Simulation summary

At the B3LYP level, Ca15O48Sn16Th (R3) shows a net magnetic moment per formula unit of 0.00 μB.
According to GGA-PBEsol, CoNi3Pt2 (P-3m1) has a net magnetic moment per formula unit of 4.39 μB.
According to GGA-PBEsol, Bi2ErLi3 (P-3m1) (remark: another spin order may be lower) has a net magnetic moment per formula unit of 2.56 μB.
According to r²SCAN, B2BeO4 (Cc) has a net magnetic moment per formula unit of 0.00 μB.
According to r²SCAN, Ba2BiO6Pa (R-3) has a net magnetic moment per formula unit of 0.00 μB.
At the r²SCAN+D4 level, As4TeSeS3 (P-1) shows a net magnetic moment per formula unit of 0.00 μB.
According to r²SCAN+rVV10, N3ReTh (R-3c) has a net magnetic moment per formula unit of 0.00 μB.
At the GGA-PBE level, Cs3Bi2I6Cl3 (P-3m1) shows a net magnetic moment per formula unit of 0.00 μB.
According to GGA-PBEsol, CoPd4Ru3Si4 (I-42m) (remark: another spin order may be lower) has a net magnetic moment per formula unit of 1.25 μB.
At the r²SCAN level, Cr3MgNa4O12 (I-4) shows a net magnetic moment per formula unit of 0.00 μB.
According to r²SCAN, ZnCr2O4 (Fd-3m) (remark: not the ground state) has a net magnetic moment per formula unit of 6.00 μB.
At the r²SCAN level, Au4Ta (I4/mmm) shows a net magnetic moment per formula unit of 0.00 μB.
At the r²SCAN level, F11K2Tc2 (I4/mmm) (remark: the magnetic order is undecided) shows a net magnetic moment per formula unit of 0.00 μB.
According to r²SCAN+rVV10, BCo2PSe6 (R3) has a net magnetic moment per formula unit of 0.00 μB.
At the r²SCAN level, AsCdNa (P4/nmm) shows a net magnetic moment per formula unit of 0.00 μB.
At the r²SCAN level, Hf5Si3 (P6_3/mcm) shows a net magnetic moment per formula unit of 0.00 μB.
At the r²SCAN level, MnSi2Y2 (C2/m) shows a net magnetic moment per formula unit of 0.00 μB.
At the r²SCAN+rVV10 level, Ag2MgZn (Fm-3m) shows a net magnetic moment per formula unit of 0.00 μB.
At the HSE06 level, F4LiV (Cmmm) (remark: another spin order may be lower) shows a net magnetic moment per formula unit of 2.00 μB.
At the r²SCAN+rVV10 level, SrMgTe2 (P21/c) shows a net magnetic moment per formula unit of 0.00 μB.
At the r²SCAN+rVV10 level, GeN4Sn2 (Fd-3m) shows a net magnetic moment per formula unit of 0.00 μB.
At the r²SCAN level, Si3Ti3V2 (P6_3/mcm) shows a net magnetic moment per formula unit of 0.00 μB.
At the r²SCAN level, Ba2EuO6Sb (Fm-3m) shows a net magnetic moment per formula unit of 6.0 μB.
At the WC level, Br4CsF2TlV (I-4m2) (remark: another spin order may be lower) shows a net magnetic moment per formula unit of 1.00 μB.